formula; symmetry; method; remark; magnetic moment [μB per formula unit]
Al1 Mg1 Ru1; #47; PBEsol+SOC; -; 0.19
Al2 O6 Sc1 Ti1; #146; optB86b-vdW; another spin order may be lower; 1.0
YPd2Sn; Fm-3m; DFT-r2SCAN; -; 0.00
VO2 (vanadium(IV) oxide); #225; rSCAN; another spin order may be lower; 1.00